Computed values

| formula | space group | functional | remark | result |
|---|---|---|---|---|
| RhMg | R-3m, #166 | PET-OMAD-S (machine-learned potential) | - | volume of the unit cell (hexagonal axes, 6 atoms) 87.76 Å³ |
| PbCdSeTe | R3m, #160 | DFT (PBEsol) | - | unit cell volume (hexagonal axes) 341.6 Å³; number of atoms in the cell 12 |
| Ta2NbSi6 | C222 | DFT (PBEsol) | - | cell volume (18 atoms) 258.1 Å³ |
| CsBrF₂ | P6₃/mmc, #194 | DFT (PBEsol) | - | volume of the conventional unit cell (8 atoms) 245.4 Å³ |
| Sc₃Rh₂Pt | P4/mmm, #123 | r2SCAN meta-GGA | - | unit cell volume (6 atoms) 101.7 Å³ |
| SnReS₄ | Cm, #8 | rVV10 | doubtful: the cells may differ in a second way, such as a distortion that only some of them made, so their differences needn't come from the stated change | unit cell volume 250.7 Å³; number of formula units Z 2; volume per atom 20.89 Å³ |
| Sr2Pd3Si5 | Ibam | r2SCAN meta-GGA | - | unit cell volume 730.0 Å³; number of formula units Z 4 |
| Ge2SeTe | Cm | r2SCAN meta-GGA | - | cell volume (24 atoms) 624.9 Å³ |
| Pd3Co | P63/mmc | MACE-MPA-0 (machine-learned potential) | - | conventional cell volume 116.5 Å³; number of atoms in the cell 8 |
| CaZrPd₂ | P4/mmm, #123 | MS0 | - | unit cell volume (4 atoms) 82.60 Å³ |
| IrV2RuO6 | R3 | DFT (PBEsol) | - | unit-cell volume (hexagonal axes) 300.4 Å³; number of atoms in the cell 30 |
| Li₄BrCl₃ | Pm-3m, #221 | DFT-LDA | - | unit-cell volume 130.5 Å³; number of atoms in the cell 8; volume per atom 16.31 Å³ |
| NbTiCN | Cm, #8 | r2SCAN meta-GGA | - | unit-cell volume 83.59 Å³; number of atoms in the cell 8 |
| CsCl-type caesium iodide | Pm-3m, #221 | DFT (PBEsol) | - | unit cell volume (2 atoms) 91.93 Å³ |
| La₂PdAu₃ | Pmm2, #25 | r2SCAN meta-GGA | - | volume of the unit cell (Z = 1) 144.2 Å³ |
| Sr2NbIrO6 | Fm-3m | HSE06 hybrid DFT | - | conventional cell volume (Z = 4) 505.8 Å³; volume per atom 12.64 Å³ |
| MgZn₂O₃ | I-4m2, #119 | rigid-ion Morse (force field) | - | unit cell volume 141.7 Å³; number of formula units Z 2; volume per atom 11.81 Å³ |
| SrAg₅Cd | I-4m2, #119 | SevenNet-l3i5 (machine-learned potential) | - | cell volume (14 atoms) 303.0 Å³ |
| Ca₂SSe | R-3m, #166 | r2SCAN meta-GGA | - | cell volume (hexagonal axes) 296.2 Å³; number of formula units Z 3 |
| ZrIrSn | P-62c, #190 | BLYP | - | conventional cell volume (Z = 6) 367.2 Å³ |
| MgHgIn | Imm2, #44 | r2SCAN meta-GGA | - | cell volume V (6 atoms) 137.3 Å³ |
| Rb4Au4Se3S | Imm2 | DFT (PBEsol) | - | volume of the conventional unit cell 750.8 Å³; number of atoms in the cell 24; volume per atom 31.28 Å³ |
| Sn5Se6 | C2/m | r2SCAN meta-GGA | - | unit cell volume (22 atoms) 609.0 Å³ |
| Ge₂Pb₅C₅ | P3m1, #156 | rev-vdW-DF2 | - | cell volume V 226.9 Å³; number of formula units Z 1 |
| ZrPtSSe₃ | P3m1, #156 | rVV10 | - | volume of the conventional unit cell 141.3 Å³; number of formula units Z 1 |
| Pd13Sb2 | P-1 | r2SCAN meta-GGA | - | volume of the conventional unit cell 234.3 Å³; number of formula units Z 1; volume per atom 15.62 Å³ |
| RuRhGaGe2 | Pcca | r2SCAN meta-GGA | - | volume of the unit cell 305.0 Å³; number of atoms in the cell 20 |
| wurtzite AlP | P63mc | r2SCAN meta-GGA | - | cell volume V (Z = 2) 82.25 Å³ |
| YbNiSb | F-43m | r2SCAN meta-GGA | - | unit-cell volume 252.0 Å³; number of atoms in the cell 12; volume per atom 21.00 Å³ |
| Mg4HgSTe4 | R3m | MS0 | - | volume of the unit cell (hexagonal axes) 948.6 Å³; number of atoms in the cell 30; volume per atom 31.62 Å³ |
| Ti₂CuAl₄ | R3m, #160 | DFT (PBEsol) | - | volume of the unit cell (hexagonal axes) 324.9 Å³; number of atoms in the cell 21 |
| MgHgZnCdS₄ | Cm, #8 | r2SCAN meta-GGA | - | unit cell volume 372.0 Å³; number of formula units Z 2 |